DFT results

Q: What does r2SCANh give for GaSiAs (space group P212121)?
A: The net magnetic moment is 0.00 μB/formula unit.

Task: estimate the r2SCAN meta-GGA result for ReOsIr (space group Pnma).
Answer: magnetic moment per formula unit 0.00 μB

Task: estimate the r2SCAN+U result for Ba2CaMnV2F14 (space group C2/c).
Answer: magnetic moment 0.00 μB per formula unit

Task: estimate the HSE06 hybrid DFT result for Fe3ScO6 (space group R-3).
Answer: total spin moment per formula unit 0.00 μB

Q: What does r2SCAN+rVV10 give for ZrTeI (space group R-3m)?
A: The magnetic moment is 0.20 μB per formula unit.

Task: estimate the r2SCAN meta-GGA result for Y7Ga16Sb (space group Cm).
Answer: net magnetic moment 0.00 μB per formula unit

Task: estimate the HSE06 hybrid DFT result for Sr3CdIrO6 (space group R-3c).
Answer: net magnetic moment per f.u. 1.00 μ_B

Q: What does r2SCAN+rVV10 give for KSrPSe3S (space group Pnma)?
A: The magnetic moment is 0.00 μB per formula unit.

Q: What does r2SCAN+U give for BaSr3Mn4O12 (space group P-6m2)?
A: The magnetic moment per formula unit is 0.00 μB.

Task: estimate the DFT (PBE) result for RbAg (space group Pm-3m).
Answer: magnetic moment 0.00 μB/formula unit

Q: What does DFT (PBEsol) give for CoNi3Ag2 (space group P2/m) (remark: another spin order may be lower)?
A: The magnetic moment is 3.22 μB/formula unit.

Task: estimate the r2SCAN+rVV10 result for LiSnTeI (space group P4/nmm).
Answer: magnetic moment 0.00 μB per formula unit